Computed values

Experiment gives TlBiS2 (R-3m) a band gap of 0.4 eV. At the HSE06 hybrid DFT level, thallium bismuth disulfide (TlBiS$_2$) (R$\bar{3}$m) shows a calculated bandgap of 0.98 eV.